r²SCAN predicts that Cu5Sn (space group C2/m) has a convex hull distance ΔE_hull of 48 meV per atom, a cohesive energy Ec of 3.74 eV per atom, a N(EF) of 0.28 per eV per atom, a bare Sommerfeld coefficient of 4.02 mJ/(mol K²), a density ρ of 9.19 g/cm3 and a formation energy per atom including spin-orbit coupling of 0.049 eV per atom.

r²SCAN predicts that Pd₃Cu₂Zn (space group No. 123) has a convex hull distance ΔE_hull of 15 meV per atom, a cohesive energy Ec of 3.91 eV per atom, a N(EF) of 0.21 per eV per atom, a bare Sommerfeld coefficient of 2.94 mJ/(mol K²) and a density ρ of 10.56 g/cm3.

r²SCAN+rVV10 predicts that Y8C3S (space group R-3m) has a convex hull distance ΔE_hull of 49 meV per atom, a cohesive energy Ec of 5.77 eV per atom, a N(EF) of 0.54 per eV per atom, a bare Sommerfeld coefficient of 15.4 mJ/(mol K²) and a density ρ of 4.53 g/cm3.

r²SCAN gives Pt₆Zn₈Al (space group No. 148) a convex hull distance ΔE_hull of 92 meV per atom, a cohesive energy Ec of 3.83 eV per atom, a N(EF) of 0.36 per eV per atom, a bare Sommerfeld coefficient of 12.6 mJ/(mol K²), a density ρ of 11.89 g/cm3 and a formation energy per atom including spin-orbit coupling of -0.511 eV per atom.

r²SCAN gives LiLaGe₂ (space group No. 62) a convex hull distance ΔE_hull of 0.0 meV per atom, a cohesive energy Ec of 4.10 eV per atom, a N(EF) of 0.24 per eV per atom, a bare Sommerfeld coefficient of 2.28 mJ/(mol K²) and a density ρ of 5.58 g/cm3.

r²SCAN gives NiPd₄Cu₄ (space group No. 139) a convex hull distance ΔE_hull of 44 meV per atom, a cohesive energy Ec of 4.14 eV per atom, a N(EF) of 0.42 per eV per atom, a bare Sommerfeld coefficient of 8.91 mJ/(mol K²) and a density ρ of 10.46 g/cm3.

r²SCAN predicts that Tc₂SbO₆ (space group No. 15) has a convex hull distance ΔE_hull of 38 meV per atom, a cohesive energy Ec of 5.14 eV per atom, a N(EF) of 0.12 per eV per atom, a bare Sommerfeld coefficient of 2.43 mJ/(mol K²), a density ρ of 6.35 g/cm3 and a formation energy per atom including spin-orbit coupling of -1.569 eV per atom.

r²SCAN gives Sc₅Mg₂RhPt₂ (space group No. 127) a convex hull distance ΔE_hull of 62 meV per atom, a cohesive energy Ec of 4.82 eV per atom, a N(EF) of 0.69 per eV per atom, a bare Sommerfeld coefficient of 16.3 mJ/(mol K²), a density ρ of 6.16 g/cm3 and a formation energy per atom including spin-orbit coupling of -0.773 eV per atom.

r²SCAN gives Y4Rh2IrCu (space group P4/mmm) a convex hull distance ΔE_hull of 41 meV per atom, a cohesive energy Ec of 5.51 eV per atom, a N(EF) of 0.52 per eV per atom, a bare Sommerfeld coefficient of 9.84 mJ/(mol K²), a density ρ of 8.42 g/cm3 and a formation energy per atom including spin-orbit coupling of -0.707 eV per atom.

r²SCAN gives YMgCu (space group Pnma) a convex hull distance ΔE_hull of 31 meV per atom, a cohesive energy Ec of 3.42 eV per atom, a N(EF) of 0.64 per eV per atom, a bare Sommerfeld coefficient of 4.50 mJ/(mol K²) and a density ρ of 4.64 g/cm3.

r²SCAN gives PtPaO5 (space group C2/c) a convex hull distance ΔE_hull of 123 meV per atom, a cohesive energy Ec of 5.82 eV per atom, a N(EF) of 0.42 per eV per atom, a bare Sommerfeld coefficient of 6.86 mJ/(mol K²), a density ρ of 8.72 g/cm3 and a formation energy per atom including spin-orbit coupling of -2.115 eV per atom.

r²SCAN+rVV10 predicts that La3YSe4 (space group Cmmm) has a convex hull distance ΔE_hull of 11 meV per atom, a cohesive energy Ec of 5.69 eV per atom, a N(EF) of 0.57 per eV per atom, a bare Sommerfeld coefficient of 10.80 mJ/(mol K²) and a density ρ of 6.32 g/cm3.

r²SCAN+rVV10 predicts that RbMn₃Sb₅ (space group No. 191) has a convex hull distance ΔE_hull of 72 meV per atom, a cohesive energy Ec of 3.02 eV per atom, a N(EF) of 0.40 per eV per atom, a bare Sommerfeld coefficient of 8.55 mJ/(mol K²), a density ρ of 6.09 g/cm3 and a formation energy per atom including spin-orbit coupling of -0.222 eV per atom.

r²SCAN predicts that Y₂Co₂Ge₂C (space group No. 12) has a convex hull distance ΔE_hull of 0.0 meV per atom, a cohesive energy Ec of 5.35 eV per atom, a N(EF) of 0.48 per eV per atom, a bare Sommerfeld coefficient of 7.91 mJ/(mol K²) and a density ρ of 6.70 g/cm3.

r²SCAN gives Yb₂RhRuO₆ (space group No. 12) a convex hull distance ΔE_hull of 113 meV per atom, a cohesive energy Ec of 5.45 eV per atom, a N(EF) of 0.85 per eV per atom, a bare Sommerfeld coefficient of 20.1 mJ/(mol K²), a density ρ of 9.30 g/cm3 and a formation energy per atom including spin-orbit coupling of -2.182 eV per atom.

r²SCAN predicts that BaCa3Zn3 (space group R-3m) has a convex hull distance ΔE_hull of 81 meV per atom, a cohesive energy Ec of 1.95 eV per atom, a N(EF) of 0.55 per eV per atom, a bare Sommerfeld coefficient of 9.10 mJ/(mol K²) and a density ρ of 3.46 g/cm3.

r²SCAN gives HfTi₂Mo (space group No. 71) a convex hull distance ΔE_hull of 19 meV per atom, a cohesive energy Ec of 5.39 eV per atom, a N(EF) of 1.00 per eV per atom, a bare Sommerfeld coefficient of 9.44 mJ/(mol K²), a density ρ of 8.57 g/cm3 and a formation energy per atom including spin-orbit coupling of -0.056 eV per atom.

r²SCAN gives Ti₂Ta₂NbB₆ (space group No. 65) a convex hull distance ΔE_hull of 18 meV per atom, a cohesive energy Ec of 7.20 eV per atom, a N(EF) of 0.18 per eV per atom, a bare Sommerfeld coefficient of 4.7 mJ/(mol K²), a density ρ of 8.95 g/cm3 and a formation energy per atom including spin-orbit coupling of -0.938 eV per atom.

r²SCAN gives Eu2Si (space group Pnma) a convex hull distance ΔE_hull of 0.0 meV per atom, a cohesive energy Ec of 3.54 eV per atom, a N(EF) of 0.26 per eV per atom, a bare Sommerfeld coefficient of 1.86 mJ/(mol K²) and a density ρ of 6.29 g/cm3.

r²SCAN gives half-Heusler MgPdSb a convex hull distance ΔE_hull of 0.0 meV per atom, a cohesive energy Ec of 3.45 eV per atom, a N(EF) of 0.40 per eV per atom, a bare Sommerfeld coefficient of 2.85 mJ/(mol K²), a density ρ of 6.72 g/cm3 and a formation energy per atom including spin-orbit coupling of -0.664 eV per atom.

r²SCAN gives PdCu₂Au (space group No. 123) a convex hull distance ΔE_hull of 0.0 meV per atom, a cohesive energy Ec of 3.96 eV per atom, a N(EF) of 0.26 per eV per atom, a bare Sommerfeld coefficient of 2.40 mJ/(mol K²), a density ρ of 12.91 g/cm3 and a formation energy per atom including spin-orbit coupling of -0.144 eV per atom.

r²SCAN predicts that Mg₂GaAs (space group No. 166) has a convex hull distance ΔE_hull of 92 meV per atom, a cohesive energy Ec of 2.74 eV per atom, a N(EF) of 0.25 per eV per atom, a bare Sommerfeld coefficient of 2.40 mJ/(mol K²) and a density ρ of 3.72 g/cm3.

r²SCAN predicts that Er₂Fe₁₇C₃ (space group No. 166) has a convex hull distance ΔE_hull of 48 meV per atom, a N(EF) of 0.52 per eV per atom, a bare Sommerfeld coefficient of 27.1 mJ/(mol K²), a density ρ of 8.06 g/cm3 and a net magnetic moment excluding 4f moments of 41.82 μB per formula unit.

r²SCAN predicts that Y₂Au₂Zn₁₅ (space group No. 166) has a convex hull distance ΔE_hull of 4 meV per atom, a cohesive energy Ec of 2.28 eV per atom, a N(EF) of 0.31 per eV per atom, a bare Sommerfeld coefficient of 14.1 mJ/(mol K²), a density ρ of 8.57 g/cm3 and a formation energy per atom including spin-orbit coupling of -0.328 eV per atom.

r²SCAN predicts that Y₄Ag₃Au₂ (space group No. 164) has a convex hull distance ΔE_hull of 84 meV per atom, a cohesive energy Ec of 4.07 eV per atom, a N(EF) of 0.71 per eV per atom, a bare Sommerfeld coefficient of 15.03 mJ/(mol K²), a density ρ of 8.68 g/cm3 and a formation energy per atom including spin-orbit coupling of -0.537 eV per atom.

r²SCAN gives Sr2Ge3 (space group Cmcm) a convex hull distance ΔE_hull of 58 meV per atom, a cohesive energy Ec of 3.62 eV per atom, a N(EF) of 0.43 per eV per atom, a bare Sommerfeld coefficient of 5.05 mJ/(mol K²) and a density ρ of 4.80 g/cm3.

r²SCAN predicts that SrZn₂InAl (space group No. 107) has a convex hull distance ΔE_hull of 78 meV per atom, a cohesive energy Ec of 2.45 eV per atom, a N(EF) of 0.35 per eV per atom, a bare Sommerfeld coefficient of 4.10 mJ/(mol K²) and a density ρ of 5.31 g/cm3.

r²SCAN gives Zr2TaRu (space group Imm2) a convex hull distance ΔE_hull of 114 meV per atom, a cohesive energy Ec of 6.67 eV per atom, a N(EF) of 0.80 per eV per atom, a bare Sommerfeld coefficient of 7.56 mJ/(mol K²), a density ρ of 10.28 g/cm3 and a formation energy per atom including spin-orbit coupling of -0.262 eV per atom.

r²SCAN predicts that Mn₄PdS₈ (space group No. 12) has a convex hull distance ΔE_hull of 39 meV per atom, a cohesive energy Ec of 3.87 eV per atom, a N(EF) of 0.31 per eV per atom, a bare Sommerfeld coefficient of 9.5 mJ/(mol K²) and a density ρ of 4.17 g/cm3.

r²SCAN gives Y₂RuGa₃ (space group No. 194) a convex hull distance ΔE_hull of 0.0 meV per atom, a cohesive energy Ec of 4.55 eV per atom, a N(EF) of 0.37 per eV per atom, a bare Sommerfeld coefficient of 5.22 mJ/(mol K²) and a density ρ of 7.28 g/cm3.

r²SCAN predicts that MoNi4Rh (space group C2/m) has a convex hull distance ΔE_hull of 86 meV per atom, a cohesive energy Ec of 4.95 eV per atom, a N(EF) of 0.93 per eV per atom, a bare Sommerfeld coefficient of 13.14 mJ/(mol K²) and a density ρ of 10.14 g/cm3.

r²SCAN predicts that Ti₄Nb₂Ge₃C₃ (space group No. 15) has a convex hull distance ΔE_hull of 18 meV per atom, a cohesive energy Ec of 6.30 eV per atom, a N(EF) of 0.41 per eV per atom, a bare Sommerfeld coefficient of 11.6 mJ/(mol K²) and a density ρ of 6.43 g/cm3.